Calculated properties

Within r2SCAN meta-GGA, PtRu2O6 [P-3m1, trigonal] is found to have a mean-field estimate of the ordering temperature of 271 K and a spin-wave velocity along the slowest direction of 12 km s⁻¹.